Within PBEsol, ordered MgTe<sub>0.25</sub>Se<sub>0.75</sub> (Cm, #8) is found to have a transverse speed of sound in a polycrystal of 1.974 km/s and an elastic Debye temperature of 218.4 K.